Task: estimate the r²SCAN result for Al2CaB28 [No. 1].
Answer: electron density-of-states effective mass 1.2 m0, 300 K effective density of conduction-band states NC 3.5e+19 cm^-3, CB1–CB2 separation 0.81 eV, hole effective mass 1.2 m0, DOS effective mass m*_DOS (holes) 2.1 m0 and effective density of states at the valence band edge at 300 K 7.7e+19 cm^-3

Q: What does r²SCAN+rVV10 give for MoW2Se6 [No. 156]?
A: The electron density-of-states effective mass is 2.6 m0, the 300 K effective density of conduction-band states NC is 1.1e+20 cm^-3, the CB1–CB2 separation is 0.17 eV, the hole effective mass is 1.2 m0, the DOS effective mass m*_DOS (holes) is 1.1 m0 and the effective density of states at the valence band edge at 300 K is 2.8e+19 cm^-3.

Q: What does r²SCAN give for USr2LiS5 [No. 36]?
A: The electron density-of-states effective mass is 8.6 m0, the 300 K effective density of conduction-band states NC is 6.3e+20 cm^-3, the spacing of the two lowest conduction bands in the spin channel of the CBM is 0.00 eV, the DOS effective mass m*_DOS (holes) is 20 m0, the effective density of states at the valence band edge at 300 K is 2.2e+21 cm^-3 and the E(VB) − E(VB−1) in the spin channel of the valence-band maximum is 0.00 eV.

Task: estimate the r²SCAN result for La2ZnHfO6 [R-3].
Answer: electron density-of-states effective mass 7.2 m0, 300 K effective density of conduction-band states NC 4.8e+20 cm^-3, CB1–CB2 separation 0.07 eV, hole effective mass 1.3 m0, DOS effective mass m*_DOS (holes) 4.0 m0 and effective density of states at the valence band edge at 300 K 2e+20 cm^-3